Simulation summary

Nd₂Ge₂O₇ (No. 227) | r2SCAN+rVV10 | unit cell volume (Z = 8) 1043 Å³ | volume per atom 11.85 Å³
Re₄Si₇ (No. 8) | rev-vdW-DF2 | volume of the unit cell 609.4 Å³ | number of atoms in the cell 44 | volume per atom 13.85 Å³
Ga₃AlN₃P (No. 8) | BEEF-vdW | volume of the conventional unit cell 219.3 Å³ | number of atoms in the cell 16
OsAlLi₄O₆ (No. 5) | r2SCAN | unit cell volume 206.9 Å³ | number of atoms in the cell 24
Cs2SrCaBr6 (Fm-3m) | PBEsol | conventional cell volume 1539 Å³ | number of formula units Z 4
Hf2CoPt2Si4 (Imm2) | PBE | cell volume (Z = 2) 308.4 Å³
SrSeO₃ (No. 11) | r2SCAN | volume of the unit cell (Z = 2) 153.1 Å³
NiZr₇Si₈ (No. 6) | r2SCAN | cell volume V (16 atoms) 276.2 Å³
SiGe4C (Cm) | PBEsol | conventional cell volume (Z = 4) 449.4 Å³ | volume per atom 18.72 Å³
Ba₄NaSb₃O₁₂ (No. 229) | r2SCAN+rVV10 | cell volume 565.2 Å³ | number of atoms in the cell 40
LaRhGe (P4/nmm) | r2SCAN | unit cell volume (6 atoms) 132.2 Å³ | volume per atom 22.04 Å³
Cd2HgS2Te (P3m1) | PBE+D3(BJ) | unit-cell volume 169.8 Å³ | number of atoms in the cell 6 | volume per atom 28.29 Å³
AlMoWTa (No. 216) | PBE | cell volume 260.0 Å³ | number of atoms in the cell 16
WAl₂O₆ (No. 162) | r2SCANh | volume of the unit cell 82.98 Å³ | number of formula units Z 1
CdAl4Sb4S (R3m) | r2SCAN+rVV10 | volume of the unit cell (hexagonal axes, Z = 3) 850.8 Å³
Mg₄YLa₁₅ (No. 123) | r2SCAN | unit cell volume (Z = 1) 695.0 Å³